DFT results

Formula	Space group	Functional	Result
tetragonal KBiO2	I4/mcm	r2SCAN+rVV10	unit-cell volume 277.4 Å³; number of formula units Z 4
alpha-Mg2P2O7	P21/c	PBEsol	unit-cell volume (44 atoms) 481.7 Å³; volume per atom 10.95 Å³
HgCrO(PO4)	C2/c	r2SCAN+U	unit-cell volume 376.6 Å³; number of atoms in the cell 32
trigonal MgHgO2	P3m1	rSCAN	unit-cell volume 57.51 Å³; number of formula units Z 1
tetragonal MnFeNi	I4mm	MEAM (force field)	unit-cell volume 70.64 Å³; number of atoms in the cell 6
trigonal SrTaBiO6	P312	r²SCAN	unit-cell volume (9 atoms) 138.3 Å³
tetragonal Zr2VSb	P4/mmm	PET-OMat-S (machine-learned potential)	unit-cell volume (Z = 1) 81.07 Å³; volume per atom 20.27 Å³
tetragonal Cd3WN4	I-42m	PET-OMAD-S (machine-learned potential)	unit-cell volume (16 atoms) 240.6 Å³; volume per atom 15.04 Å³
rhombohedral KSnS2	R-3m	PBEsol	unit-cell volume (hexagonal axes, Z = 3) 298.9 Å³
rhombohedral Fe2Cr(PO4)3	R-3c	r2SCAN+U	unit-cell volume (hexagonal axes) 1266 Å³; number of atoms in the cell 108
AlN	-	PET-MAD-S 1.6 (machine-learned potential)	unit-cell volume (Z = 2) 41.63 Å³
NaAuTe	P63/mmc	r²SCAN	unit-cell volume 160.1 Å³; number of atoms in the cell 6
rhombohedral AgBiSTe	R3m	r²SCAN	unit-cell volume (hexagonal axes, 12 atoms) 309.0 Å³
monoclinic La6As2SbBi3	C2/m	r²SCAN	unit-cell volume 820.1 Å³; number of formula units Z 2
hexagonal WN	P63mc	PBEsol	unit-cell volume (Z = 2) 46.38 Å³; volume per atom 11.59 Å³
monoclinic Li3LaPt2	C2/m	r²SCAN	unit-cell volume (24 atoms) 441.1 Å³
orthorhombic BiO(HCO2)	Cmme	r²SCAN	unit-cell volume (Z = 4) 311.0 Å³
tetragonal BaRh2Ge2	I4/mmm	r²SCAN	unit-cell volume (Z = 2) 214.0 Å³
triclinic Zn2AuSbO6	P-1	r2SCAN+rVV10	unit-cell volume 117.8 Å³; number of formula units Z 1
tetragonal KMn5Ge3	P4/mmm	r²SCAN	unit-cell volume 165.3 Å³; number of atoms in the cell 9
tetragonal InGa2AlSb4	I-4	HSE06	unit-cell volume 487.3 Å³; number of formula units Z 2
orthorhombic Zn2InAsN4	Pmn21	r²SCAN	unit-cell volume 197.4 Å³; number of formula units Z 2
Mg4Hf2Zr2Cu3AgIn4	Cmm2	PET-OMAD-S (machine-learned potential)	unit-cell volume 602.3 Å³; number of formula units Z 2
Zr2AlC MAX phase	-	r2SCANh	unit-cell volume (Z = 2) 138.6 Å³; volume per atom 17.33 Å³